## 1T-HfS2 (space group P-3m1), +2% uniaxial strain along [0001], other dimensions held
rev-vdW-DF2 results
hole mass (harmonic mean over directions): 0.751 m_e
energy relative to the unstrained cell: 0.762 meV/atom
uniaxial stress, positive in tension: 0.677 GPa

## HgAlPSe (space group R3m, no. 160)
DFT (PBEsol) results
hole mass (harmonic mean over directions): 0.144 m_e
shear modulus (Hill average): 27.43 GPa
Young's modulus (Hill average): 72.49 GPa
elastic constant C11: 103.9 GPa
elastic constant C12: 43.24 GPa

## LaYLuAlO6 (space group R3, no. 146)
r2SCAN meta-GGA results
remark: doubtful
hole mass (harmonic mean over directions): 1.716 m_e

## CaAuO2 (space group C2/m, no. 12)
r2SCAN+D3(BJ)-ATM results
hole mass (harmonic mean over directions): 0.624 m_e

## Cs2SnH6 (space group P-3m1, no. 164)
OFR2 results
remark: doubtful
hole mass (harmonic mean over directions): 1.084 m_e

## Mg3ZnSe2Te2 (space group C2, no. 5)
LDA+U results
hole mass (harmonic mean over directions): 0.436 m_e

## B-type Y2O3, at 10 gigapascals
r2SCAN meta-GGA results
remark: doubtful
hole mass (harmonic mean over directions): 1.497 m_e

## Sc5GaN6 (space group C2/m)
DFT (PBEsol) results
hole mass (harmonic mean over directions): 0.396 m_e
shear modulus (Hill average): 144.1 GPa
Young's modulus (Hill average): 353.7 GPa
Poisson's ratio (Hill average): 0.227
longitudinal speed of sound in a polycrystal: 9.215 km/s

## Tl2SCl6 (space group Immm, no. 71)
HLE17 results
remark: doubtful
hole mass (harmonic mean over directions): 2.459 m_e

## KInH2F4 (space group I422)
mBJ results
hole mass (harmonic mean over directions): 1.281 m_e

## MgCd4Te2S3 (space group Cm, no. 8)
DFT (PBEsol) results
hole mass (harmonic mean over directions): 0.280 m_e
highest zone-centre vibration of the computed cell: 339.9 cm⁻¹
energy of mixing from MgCd4Te5 and MgCd4S5 in the Imm2 structure: 33.21 meV/atom

## PbCdSnS3 (space group P3m1, no. 156)
N12 results
hole mass (harmonic mean over directions): 0.521 m_e

## Hg3Mg3ZnSe7 (space group R3, no. 146)
SOGGA results
hole mass (harmonic mean over directions): 0.217 m_e

## CdSnZn2Te4 (space group Ama2, no. 40)
r2SCAN meta-GGA results
hole mass (harmonic mean over directions): 0.409 m_e

## SnBiSbTe4 (space group P21/m)
r2SCAN+rVV10 results
hole mass (harmonic mean over directions): 0.145 m_e

## Ga2SeTe2 (space group Cc, no. 9)
r2SCAN+D3(BJ)-ATM results
hole mass (harmonic mean over directions): 0.440 m_e

## LiMn2GaO4 (space group I-42m, no. 121)
r2SCAN meta-GGA results
remark: not the ground state; doubtful: the gap is so narrow that the bands may be inverted
hole mass (harmonic mean over directions): 0.592 m_e

## Cs3RbBr4F4 (space group Amm2, no. 38)
r2SCAN meta-GGA results
remark: doubtful
hole mass (harmonic mean over directions): 2.731 m_e

## Rb2TaNbO6 (space group Imm2, no. 44), shear strain of +2.25% between the [010] and [100] directions
WC results
remark: doubtful
hole mass (harmonic mean over directions): 1.615 m_e

## Cs3RbPb4Br12 (space group Im-3m, no. 229)
HSE06 hybrid DFT results
hole mass (harmonic mean over directions): 0.173 m_e